Formula  Space group  Method  Result
monoclinic K2NbBr4Cl2  C2/m  r2SCAN+rVV10  effective mass of electrons at an angle of 19° to the crystallographic a axis 1.6 m0; electron effective mass along the b axis 2.4 m0; electron effective mass at 19° from the normal to the ab plane 2.4 m0
monoclinic C2H5O3Re  P21/c  r2SCAN+rVV10  elastic modulus c11 23.3 GPa; elastic modulus c12 7.1 GPa; elastic modulus c13 11.3 GPa; elastic modulus c22 20.2 GPa; elastic modulus c23 8.7 GPa; elastic modulus c33 25.7 GPa